Compound	Space group	System	Functional	Calculated band gap [eV]
monoclinic TaPb₂ScO₆	P2₁/c	6 GPa	mBJ	3.62
triclinic Nb₅Ta₈ (100) surface	P-1	t_film = 10.5 Å	GGA-PBEsol	0.00
hexagonal CoK₃O₃	P6₃/m	-	HSE	3.59
tetragonal MnFe₂Ge	P4/mmm	-	r²SCAN	0.00
tetragonal MoNa₃O₄	I-42m	in the unit cell of Na₃CrO₄	HSE	1.78
cubic Zn₃CuTe₄	P-43m	-	LDA	0.00
cubic FeMoV₂	Fm-3m	-	HSE	0.00
trigonal Al₃InSb₄	P3m1	+3% (11-20) biaxial strain, out-of-plane dimension fixed	HSE	0.91